Computed values

tetragonal Ni4 Pt5 Rh1 in P4/mmm, #123; MACE-MPA-0 (machine-learned potential); volume of the conventional unit cell 137.2 Å³; number of atoms in the cell 10
tetragonal Cu1 Ga2 Mn1 Rh2 Ti2 in P-4m2, #115; HSE12+SOC; volume of the conventional unit cell 107.3 Å³; number of formula units Z 1; volume per atom 13.41 Å³
hexagonal Sc3 Tc1 in P6_3/mmc, #194; r²SCAN; volume of the conventional unit cell 159.6 Å³; number of formula units Z 2
rutile-type osmium(IV) oxide; GGA-PBEsol; volume of the conventional unit cell (Z = 2) 63.83 Å³
cubic double perovskite Ba2ScTaO6; WC; volume of the conventional unit cell (Z = 4) 552.8 Å³
tetragonal Hf1 N11 Y8 in P4mm, #99; r²SCAN; volume of the conventional unit cell 298.6 Å³; number of formula units Z 1; volume per atom 14.93 Å³
trigonal Cd1 O6 Zn5 in P3m1, #156; GGA-PBE; volume of the conventional unit cell 156.3 Å³; number of formula units Z 1; volume per atom 13.02 Å³
orthorhombic Fe1 Hf2 Zr1 in Cmc2_1, #36; GGA-PBEsol; volume of the conventional unit cell 300.9 Å³; number of formula units Z 4
orthorhombic O8 Pb3 Si1 in Immm, #71; r2SCAN+rVV10; volume of the conventional unit cell 293.9 Å³; number of atoms in the cell 24
tetragonal Ag2 In1 Sc1 Ti2 in I4mm, #107; GGA-PBEsol; volume of the conventional unit cell 434.7 Å³; number of atoms in the cell 24; volume per atom 18.11 Å³
Cu3SbS2Te2 in Cmm2; GGA-PBEsol; volume of the conventional unit cell 344.2 Å³; number of formula units Z 2
trigonal CdI2 (cadmium diiodide) in P-3m1, #164; rVV10; volume of the conventional unit cell (24 atoms) 877.8 Å³
LuOH in R-3m; GGA-PBEsol; volume of the conventional unit cell (hexagonal axes) 206.6 Å³; number of atoms in the cell 18
trigonal Ag1 B3 Mg2 in P-3m1, #164; r²SCAN; volume of the conventional unit cell (12 atoms) 140.6 Å³
trigonal Al1 Cl6 Na1 V1 in P-31c, #163; r2SCAN+U; volume of the conventional unit cell 410.4 Å³; number of formula units Z 2; volume per atom 22.80 Å³
SrLi4Ge3 in P4/mmm; optB88-vdW; volume of the conventional unit cell 168.9 Å³; number of atoms in the cell 8